MgTiMoO6 (P42nm)
functional: r2SCAN
unit cell volume: 192.8 Å³
number of formula units Z: 2
volume per atom: 10.71 Å³

orthorhombic Ba2SrAu3Zn6Ga3 (No. 42)
functional: PBEsol
unit cell volume: 1267 Å³
number of atoms in the cell: 60

cubic Si5Ge3 (No. 215)
functional: revTPSS
unit cell volume: 169.2 Å³
number of formula units Z: 1

tetragonal Zr2Ti2VN5 (No. 107)
functional: r2SCAN
unit cell volume (20 atoms): 210.5 Å³